Formula  Space group  Theory  Result
Ag3NiAl4  R3  PBEsol  unit cell volume (hexagonal axes, 24 atoms) 363.2 Å³; volume per atom 15.13 Å³
rhombohedral AuSbTe2  R-3m, No. 166  PBE  unit cell volume (hexagonal axes) 333.6 Å³; number of atoms in the cell 12
Pb3MgSeTe3  Amm2  PBEsol  unit cell volume 491.6 Å³; number of formula units Z 2
orthorhombic BeNiLa4  Amm2, No. 38  r²SCAN  unit-cell volume (Z = 2) 348.0 Å³
rhombohedral CrIn3O6  R-3, No. 148  r2SCAN+U  cell volume V (hexagonal axes, 60 atoms) 734.4 Å³; volume per atom 12.24 Å³
Ir2B3  P63/mmc  HSE06  unit cell volume (Z = 2) 100.2 Å³
hexagonal YbNaSe2  P63/mmc, No. 194  HSE06  unit cell volume (Z = 2) 200.3 Å³; volume per atom 25.03 Å³
kalsilite (AlKSiO4)  P63, No. 173  HSE06  unit cell volume (14 atoms) 204.0 Å³
Y6Cu4AgAu  I4/mmm  r²SCAN  cell volume V 519.6 Å³; number of formula units Z 2
trigonal MoSeTe  P-3m1, No. 164  PBE+D3(BJ)  volume of the conventional unit cell (Z = 2) 130.7 Å³
Ga3FeO6  R3  PET-OMat-S (machine-learned potential)  unit cell volume (hexagonal axes) 306.2 Å³; number of atoms in the cell 30
zincblende aluminum nitride  -  revTPSS  cell volume 84.24 Å³; number of atoms in the cell 8
tetragonal Ti2YLaO6  P4/mmm, No. 123  PET-OMat-S (machine-learned potential)  unit cell volume (10 atoms) 121.1 Å³
monoclinic BiAg2AsO6  C2, No. 5  SevenNet-0 (machine-learned potential)  unit cell volume (Z = 2) 292.8 Å³
Cs2TaNiS4  C2/c  r2SCAN+rVV10  unit cell volume (32 atoms) 954.2 Å³; volume per atom 29.82 Å³
GaInO3 II  -  HSE06  unit cell volume (Z = 2) 114.8 Å³
tetragonal Sc2As  P4/nmm, No. 129  r²SCAN  cell volume 118.8 Å³; number of formula units Z 2
tetragonal ZnIrY2  P4/mmm, No. 123  HSE06  cell volume V 86.54 Å³; number of atoms in the cell 4
Mg2Ta2O7  Fd-3m  MS1  unit cell volume 1065 Å³; number of formula units Z 8
tetragonal Pd2SrAs2  I4/mmm, No. 139  r²SCAN  unit-cell volume (20 atoms) 400.8 Å³
orthorhombic bismuth niobate  Cmc21, No. 36  AM05  volume of the conventional unit cell (Z = 4) 339.0 Å³
rock-salt CaO  Fm-3m  r²SCAN  unit cell volume 111.2 Å³; number of formula units Z 4
ferruccite (sodium tetrafluoroborate)  Cmcm, No. 63  r2SCAN-L  unit cell volume 279.1 Å³; number of formula units Z 4
hexagonal AlRu3  P63/mmc, No. 194  r²SCAN  unit cell volume 110.0 Å³; number of atoms in the cell 8; volume per atom 13.75 Å³
orthorhombic AgKSiAs2  Cmme, No. 67  r2SCAN+rVV10  volume of the unit cell (Z = 4) 538.2 Å³; volume per atom 26.91 Å³
orthorhombic Cd2BeO3  Imm2, No. 44  r2SCAN+rVV10  conventional cell volume (12 atoms) 146.4 Å³
GaAl2Sb3  I-4m2  MS0  unit cell volume (Z = 2) 354.0 Å³
rhombohedral rhodium  R-3m, No. 166  r²SCAN  volume of the unit cell (hexagonal axes) 123.8 Å³; number of atoms in the cell 9; volume per atom 13.75 Å³
orthorhombic MoON  Pmn21, No. 31  r²SCAN  cell volume 68.04 Å³; number of atoms in the cell 6
Sr2HfSnO6  I4/m  r²SCAN  volume of the unit cell 269.3 Å³; number of atoms in the cell 20
rhombohedral VNa3O3S  R3c, No. 161  r²SCAN  volume of the unit cell (hexagonal axes) 763.2 Å³; number of atoms in the cell 48
orthorhombic rubidium cyanate  Ima2, No. 46  r²SCAN  volume of the conventional unit cell (Z = 4) 290.6 Å³